Computed values

Cs$_{2}$AgPuI$_{6}$ [C2/m, monoclinic] by r2SCAN+rVV10 => nearest neighbours (Ag–I) 3.01 Å, nearest neighbours (Pu–I) 3.07 Å, nearest neighbours (Cs–I) 4.06 Å